Computed values

orthorhombic Co₃Ni₃GeSi₅ (space group Pmm2) | PBEsol | longest Ge–neighbour distance in the first coordination sphere: 2.864 Å